DFT results

HSE06 gives monoclinic FeMnBiSr3Sb2O12 (Cc) a theoretical minimum direct band gap of 2.31 eV.
HSE06 gives KErMo2O8 (Pbcn) (remark: 4f levels left out) a theoretical minimum direct band gap of 4.98 eV.